Calculated properties

formula  space group  method  remark  result
Ag₉BS₆  P1, #1  r2SCAN  -  E_hull 0.0 meV/atom; cohesive energy of the solid 3.30 eV per atom; density ρ 6.51 g/cc
SrNi₂F₈ (strontium nickel fluoride)  C2, #5  r²SCAN+U  -  E_hull 38 meV/atom; density ρ 4.21 g/cc
TmSCl  Pmmn, #59  r²SCAN+rVV10  4f levels left out  E_hull 0.0 meV/atom; density ρ 5.15 g/cc
CsLiCeBr5  C2/c  r²SCAN+U  -  E_hull 42 meV/atom; density ρ 3.54 g/cc
Ce₃MnGaS₇ (cerium manganese gallium sulfide)  P6₃, #173  r2SCAN  -  E_hull 0.0 meV/atom; cohesive energy of the solid 5.12 eV per atom; density ρ 4.73 g/cc
BaPu₂Cl₈ (barium plutonium chloride)  P1̄, #2  r²SCAN+rVV10  -  E_hull 12 meV/atom; cohesive energy of the solid 4.47 eV per atom; density ρ 5.35 g/cc; spin-orbit-corrected formation energy per atom -2.624 eV per atom
Rb₂PrTmS₄ (rubidium praseodymium thulium sulfide)  P2/m, #10  r²SCAN+rVV10  4f levels left out  E_hull 14 meV/atom; density ρ 4.54 g/cc
K₂PuF₆ (potassium plutonium fluoride)  Immm, #71  r²SCAN+U  -  E_hull 0.0 meV/atom; density ρ 4.78 g/cc